WC run on Mg4PdHg2 [R-3m] finished: density of states within about 0.2 eV of the Fermi energy = 0.307 states/eV per atom